Simulation summary

Crystal	Space group	Theory	(ρλ)_max (worst transport axis) [×10⁻¹⁶ Ω m²]
MgAu₄Al	C2/m	r2SCAN	12.4
Y₂Pt₂Ge	C2/c	r2SCAN	36.1